Computed values

Task: estimate the r2SCAN result for TiTaAl [P63/mmc].
Answer: F$_{vib}$(50 K) 42 meV atom⁻¹, F$_{vib}$(100 K) 39 meV atom⁻¹, F$_{vib}$(200 K) 26 meV atom⁻¹, F$_{vib}$(298 K) 2 meV atom⁻¹, F$_{vib}$(600 K) -110 meV atom⁻¹ and F$_{vib}$(1000 K) -318 meV atom⁻¹

Task: estimate the vdW-DF2 result for La substituting for Y in YCu3Al2 [Cmcm] (1 in 4) (remark: doubtful: it includes the strain energy of another functional's geometry).
Answer: substitution energy -0.26 eV

Task: estimate the r2SCAN+rVV10 result for F$_4$Hg$_2$Pd [No. 71].
Answer: volume per atom 17.2 A^3/atom

Task: estimate the r2SCAN result for Zn2TiO4 [Imma].
Answer: V$_{zz}$ at the Ti nucleus -3.76 ×10²¹ V/m², asymmetry parameter of the electric field gradient at Ti 0.56, absolute value of eQV_zz/h at the titanium nucleus 22.5 MHz and highest zero-field quadrupole resonance frequency of the Ti nuclei 4.66 MHz

Q: What does r2SCAN+rVV10 give for ErPuI6 [R-3]?
A: The formation enthalpy is -1.45 eV/atom.

Q: What does r2SCAN give for La2Ru12Si7 [P-6]?
A: The unscreened plasma frequency is 2.02 eV, the rms electron group velocity at E$_F$ is 1.67 ×10⁵ m/s, the ρ$_0$ × λ is 22.2 ×10⁻¹⁶ Ω m², the lowest free-carrier plasma energy is 1.37 eV, the max. plasma freq. is 2.91 eV and the ρλ product along the best axis is 11.6 ×10⁻¹⁶ Ω m².

Q: What does HSE06 give for Na$_4$Rh$_3$S$_8$V [No. 166]?
A: The calculated band gap E$_g$ is 2.05 eV.

Q: What does r2SCAN give for Mo$_4$V$_3$ [No. 139] (-0.75% equibiaxial strain in (110))?
A: The a is 3.079 angstrom, the c-axis length is 21.35 angstrom, the mass per unit volume is 8.808 g/cm3, the average nearest-neighbor distance is 2.638 angstrom, the shortest V–X distance (X in the first shell) is 2.630 angstrom and the maximum first-shell bond length around vanadium is 2.682 angstrom.

Q: What does r2SCAN give for the (110) surface plane of P$_3$Sr [No. 12] (Sr termination above P)?
A: The mean of the two principal surface stresses (tension positive) is 0.6 N/m.

Task: estimate the r2SCAN+rVV10 result for the (101) surface plane of BiIn$_2$Te$_4$ [No. 126] (half a layer of Te termination above half a layer of In, half a layer of Te and Te, from the bulk band edges).
Answer: surface EA 4.28 eV

Q: What does G0W0 with spin-orbit coupling give for Bi$_{15}$Cl$_{15}$O$_{16}$Po$_2$ [No. 99]?
A: The calculated band gap E$_g$ is 1.64 eV.

Q: What does r2SCAN give for ScZr6Zn [Amm2]?
A: The mass per unit volume is 6.11 g/cm3.

Task: estimate the r2SCAN result for dilute-limit Ga incorporation in C54 Ge$_2$Ti [No. 70] (remark: it replaces Ge).
Answer: E$_{sol}$ at the solubility limit 0.06 eV and solute relaxation volume 0.7 Å³ per solute atom

Task: estimate the r2SCAN result for CCsNO [No. 46].
Answer: hole effective mass along the b axis 6.3 m_0, hole effective mass along c 8.6 m_0 and m*$_h$,a 8.6 m_0

Q: What does r2SCAN+rVV10 shifted to the HSE06 gap give for F$_2$O$_2$W [No. 26]?
A: The refractive index extrapolated to infinite wavelength is 1.70, the high-frequency dielectric constant ε$_∞$ is 2.88, the index of refraction at 589 nm is 1.73, the long-wavelength birefringence is 0.176, the birefringence at a wavelength of 589 nm is 0.199 and the Abbe number is 27.

Task: estimate the r2SCAN with HSE06 band edges result for N on Se's site in Cu2MgSiSe2S2 [Fmm2] (remark: further charges may be stable).
Answer: ZPL energy for electron capture by the 0 charge state 1.75 eV, lattice reorganization energy λ (e⁻ capture, initial q = 0) 0.17 eV, mean phonon energy ħω for electron capture at q = 0 48 meV, classical electron capture barrier for charge state 0 3.78 eV, emission peak energy for radiative electron capture in charge state 0 1.58 eV and emission linewidth at 300 K for electron capture by the 0 charge state 0.25 eV

Q: What does r2SCAN give for Ce2PdSi3 [P6/mmm]?
A: The density of electronic states at ε$_F$ is 0.66 per eV per atom.

Q: What does r2SCAN give for Al$_3$RhSc$_3$Si$_2$ [No. 189]?
A: The plasma frequency ω$_p$ is 2.8 eV, the root mean square electron velocity on the Fermi surface is 0.41 ×10⁶ m/s, the electronic density of states N(E$_F$) for both spin directions is 0.30 per eV per atom, the dimensionless electron–phonon coupling (EPC) strength λ is 0.29, the electron–phonon transport coupling constant λ$_{tr}$ is 0.31 and the phonon energy at which the cumulative transport electron-phonon coupling reaches half its total is 23 meV.

Q: What does r2SCAN+rVV10 give for SbTi$_3$ [No. 63]?
A: The near-Fermi-level density of states (DOS, window half-width ≈ 0.2 eV) is 1.049 states/eV per atom.

Q: What does r2SCAN with HSE06 band edges give for Ca on La's site in La3MgAlS7 [P63] (in the growth that favours it most)?
A: The E$_{form}$ (E$_F$ at midgap) is 0.06 eV.

Q: What does r2SCAN+rVV10 shifted to the HSE06 gap give for C15H8O7S [P-1]?
A: The RI at 589 nm (vibration direction 49° from b) is 1.62, the RI at 589 nm (vibration direction 40° from a) is 2.26 and the principal refractive index at 589 nm (axis inclined 39° to c) is 2.83.

Q: What does HSE06 + SOC give for As$_2$CaGa$_2$ [No. 166]?
A: The Seebeck coefficient at zero doping and T = 600 K is 50 μV K⁻¹ and the Seebeck coefficient at zero doping and T = 900 K is 11 μV K⁻¹.

Task: estimate the HSE06 + SOC result for p-type carriers in half-Heusler AuBiCa.
Answer: Seebeck coefficient α for a doping density of 1e+18/cm³ at 600 K -65 μV K⁻¹, Seebeck coefficient α for a doping density of 1e+19/cm³ at 600 K -65 μV K⁻¹, Seebeck coefficient α for a doping density of 1e+20/cm³ at 600 K -61 μV K⁻¹ and Seebeck coefficient α for a doping density of 1e+21/cm³ at 600 K 22 μV K⁻¹

Q: What does r2SCAN + SOC give for p-type carriers in La$_3$O$_3$Sb [No. 12] (remark: The undoped crystal's own electrons and holes change the coefficient by 10 μV/K or more up to 10¹⁸ per cm³ at 900 K, and the second set's often at heavier doping and lower temperature too. Those values hang on the gap, and on giving electrons and holes the same relaxation time. r2SCAN usually makes a gap too narrow. HSE06 gives these bands a gap of 1.26 eV)?
A: The Seebeck coefficient α for a doping density of 1e+18/cm³ at 600 K is 644 μV K⁻¹, the Seebeck coefficient α for a doping density of 1e+19/cm³ at 600 K is 446 μV K⁻¹, the Seebeck coefficient α for a doping density of 1e+20/cm³ at 600 K is 253 μV K⁻¹ and the Seebeck coefficient α for a doping density of 1e+21/cm³ at 600 K is 69 μV K⁻¹.